PET-OMat-S (machine-learned potential) predicts that trigonal CoNiPCl (#156) has an elastic tensor component C44 of 11.38 GPa, a ν (Hill average) of 0.378, a longitudinal wave velocity of the polycrystalline aggregate of 4.172 km/s, an isotropic aggregate VS of 1.850 km/s and a Debye temperature from elastic constants of 248.8 K. r2SCAN+U gives orthorhombic BeMnF4 (#63) a calculated density of 3.26 g/cm³ and an energy above the convex hull of competing phases of 22 meV atom⁻¹. HSE06 predicts that TlNbCl6 (R-3) has a calculated minimum vertical gap between the valence and conduction bands of 3.25 eV. HSE06 gives cubic CaYReH6 (#216) a calculated band gap of 3.0 eV.